We ran r²SCAN on Cm2SiO4(CO3) (P-1) and found that its spacing between the uppermost valence band and the next one of like spin is 0.02 eV.

We ran r2SCAN+U+rVV10 on FeTl2Br2F2 (C2/m) and found that its valence band DOS mass is 17 m_e, its Nv at 300 K is 1.8e+21 cm^-3 and its spacing between the uppermost valence band and the next one of like spin is 0.20 eV.

When a neutral Te vacancy (V(Te)) in Al2SiTe (I-42d) (Te-rich limit) is calculated with r2SCAN+rVV10, the defect formation enthalpy ΔHf is 3.9 eV.

When CoPd3Al6 (P3m1) is calculated with r²SCAN, the mean Co Bader volume is 23.6 Å³, the mean Pd Bader volume is 27.3 Å³ and the mean Al Bader volume is 7.8 Å³.

When Ru5VTa2 (Pbam) is calculated with r²SCAN, the interband contribution to ε2 at 0.5 eV is 65, the interband contribution to ε2 at 0.75 eV is 53, the interband contribution to ε2 at 1 eV is 41, the interband contribution to ε2 at 1.25 eV is 32, the interband contribution to ε2 at 1.5 eV is 31 and the interband contribution to ε2 at 2 eV is 32.

When Fe2Mo2O7(SeO3)2·H2O (C2/c) is calculated with r2SCAN+U, the conduction-band effective mass is 30.00 m_e.

We ran r2SCAN with spin–orbit coupling on TlTi5Se8 (C2/m) and found that its magnetocrystalline anisotropy (MCA) is 0.055 meV per magnetic atom and its μ₀M_spin is 0.16 T.

When a tetragonal TaO2 (100)/zinc-blende BN (110) junction is calculated with r2SCAN+rVV10, the closest atomic contact across the interface is 1.48 Å and the interface dipole is -1.06 eV.

When a Mo vacancy (V(Mo)) in MoNb2O8 (P1) is calculated with r2SCAN with HSE06 band edges, the no. of unpaired e⁻ (charge +2) is 0.00, the no. of unpaired e⁻ (charge +1) is 1, the no. of unpaired e⁻ (charge 0) is 0.00, the no. of unpaired e⁻ (charge -1) is 1, the no. of unpaired e⁻ (charge -2) is 2 and the no. of unpaired e⁻ (charge -6) is 0.00.

When a (010)-oriented AlLiSe2 surface (Pna21) (atoms: as cut) is calculated with r2SCAN+rVV10, the surface ionisation potential from a semi-local functional is 5.95 eV and the surface χ (semilocal DFT) is 2.14 eV.

When Tb3Al (Pm-3m) is calculated with r²SCAN, the elastic constant C11 is 88.7 GPa, the elastic constant C12 is 32.7 GPa and the elastic constant C44 is 41.3 GPa.

When Bi2Sn3AuCa3 (P-62m) is calculated with r2SCAN+rVV10, the enthalpy of formation is -0.6 eV per atom.

We ran r²SCAN on Ba4Nb2TeO12 (R3m) (at 600 K) and found that its κ_lat is 1.4 W m⁻¹ K⁻¹, its isotopically pure lattice thermal conductivity is 1.5 W m⁻¹ K⁻¹, its lattice thermal conductivity of a polycrystal with 100 nm grains is 1.3 W m⁻¹ K⁻¹, its lattice heat diffusivity is 0.54 mm²/s, its isochoric heat capacity Cv is 2.68 MJ/(m³ K) and its heat-capacity-weighted anharmonic phonon linewidth as a percentage of frequency is 5.3.

We ran r²SCAN on AlAu2Ba2 (C2/m) and found that its ρ × λ (worst axis) is 58.6 ×10⁻¹⁶ Ω m².

We ran r²SCAN on InPd3Ca2 (R-3m) and found that its bulk elastic modulus is 88 GPa.

When Mn2K3RbF12 (P-4m2) is calculated with r2SCAN+U shifted to the HSE06 gap, the refractive index in the long-wavelength limit is 1.52, the clamped-ion dielectric permittivity ε(∞) is 2.31, the refractive index n (λ = 589 nm) is 1.54, the Δn(λ → ∞) is 0.000, the Δn(589 nm) is 0.000 and the Abbe value is 45.

We ran GGA-PBEsol on CaMnSn (P4/nmm) (remark: not the ground state) and found that its lowest optical-branch frequency at the BZ center (negative for an imaginary mode) is 66.28 cm⁻¹.

We ran GGA-PBEsol on CuPtSrGe2 (I-4m2) and found that its enthalpy of formation is -0.6 eV per atom.

We ran r2SCAN+rVV10 on Y4GeBiTe2 (P2/m) and found that its calculated energy band gap is 0.0 eV.

When PtSc2Si (P21/m) is calculated with r²SCAN, the bulk elastic modulus is 113 GPa.

We ran GGA-PBEsol on Zn3STe2 (P3m1) (ε_[1-100] = -0.5%, uniaxial) (remark: doubtful: the gap is so narrow that the bands may be inverted) and found that its conduction-band effective mass is 0.11 m_e.

When AlNiBi2O6 (R3) is calculated with r2SCAN+U, the number of electrons in occupied 6s states per Bi atom is 1.7, the bismuth 6s band centre (filled states only, valence band top at zero) is -8.50 eV, the number of electrons in occupied 6p states per Bi atom is 1.3, the bismuth 6p band centre (filled states only, valence band top at zero) is -4.07 eV, the number of electrons in occupied 3p states per Al atom is 0.6 and the aluminum 3p band centre (filled states only, valence band top at zero) is -4.45 eV.

We ran r²SCAN on GaNi3Mn2 (P-3m1) and found that its Ga quadrupolar coupling magnitude is 3.22 MHz and its highest-frequency Ga NQR line is 1.61 MHz.

When C15 Ni2Np is calculated with r²SCAN, the density of states at the Fermi level with spin-orbit coupling is 0.50 per eV per atom.

We ran r2SCAN+rVV10 on BiCa3Te (Cmce) (T = 600 K) and found that its upper cut-off frequency enclosing 50% of the integrated spectral thermal conductivity κ(ω) is 29 cm⁻¹ and its upper cut-off frequency enclosing 90% of the integrated spectral thermal conductivity κ(ω) is 96 cm⁻¹.

When SnBeCu2Te4 (I-4) is calculated with r²SCAN, the G is 27 GPa and the Young's modulus is 70 GPa.

When NbCu2 (Immm) is calculated with GGA-PBEsol, the electronic DOS in a window of about ±0.2 eV centered on the Fermi energy is 0.500 states/eV per atom and the ⟨vF⟩ is 4.004 10⁵ m/s.

When Ti2AlN on InAlP2 (001) is calculated with r²SCAN, the interfacial energy γ is 0.01 J/m².

When BeAl2Sn2N4 (R-3m) is calculated with r2SCAN+rVV10, the volume per atom is 14 Å^3/atom.

We ran r2SCAN with HSE06 band edges on a substitutional C impurity at the O site (C(O)) in TiBaO3 (C2221) (8c lattice site at (0.0, 0.16, 0.92) in reduced coordinates) and found that its ZPL for capture of a valence-band hole (initial charge state +2) is 2.08 eV, its reorganization energy for hole capture by the q = +2 defect is 0.91 eV, its avg. phonon energy (h⁺ capture at q = +2) is 88 meV, its Huang–Rhys factor S (lower bound, hole capture, q = +2) is 10.3 and its PL peak position for radiative hole capture by the +2 charge state is 1.17 eV.

When p-type carriers in Sn4TiO10 (P-1) is calculated with HSE06 with spin–orbit coupling, the absolute Seebeck coefficient S(T = 300 K) at doping level N = 1e+18 cm⁻³ is 546 μV/K, the absolute Seebeck coefficient S(T = 300 K) at doping level N = 1e+19 cm⁻³ is 350 μV/K, the absolute Seebeck coefficient S(T = 300 K) at doping level N = 1e+20 cm⁻³ is 165 μV/K and the absolute Seebeck coefficient S(T = 300 K) at doping level N = 1e+21 cm⁻³ is 54 μV/K.

When Mg2GaBi (P4/mmm) is calculated with r²SCAN, the L* is 84, the colour parameter a* is -1, the CIELAB b* is -6 and the C*ab is 6.